Calculated properties

compound; space group; theory; remark; result
AlCu2BTe4; No. 82; DFT-r2SCAN; -; "volume of the conventional unit cell (16 atoms) 391.7 Å³; volume per atom 24.48 Å³"
GaZn2La3; No. 65; DFT-r2SCAN; -; "volume of the conventional unit cell 319.8 Å³; number of formula units Z 2"
TlLaSeTe; No. 187; mBEEF; -; "unit-cell volume 286.3 Å³; number of atoms in the cell 8; volume per atom 35.79 Å³"
NaBiC2O6; No. 148; DFT-r2SCAN; -; volume of the conventional unit cell (hexagonal axes, Z = 3) 372.6 Å³
Cu2Sc; No. 74; PET-OMat-S (machine-learned potential); -; "unit cell volume 186.9 Å³; number of formula units Z 4"
Co4C; No. 221; DFT (LDA); doubtful; "unit cell volume 47.72 Å³; number of atoms in the cell 5"
Au2Pd3Mg; No. 164; r2SCAN+rVV10; -; "cell volume V 94.78 Å³; number of formula units Z 1; volume per atom 15.80 Å³"
AlB2-type scandium diboride; No. 191; DFT-r2SCAN; -; "cell volume 30.30 Å³; number of formula units Z 1"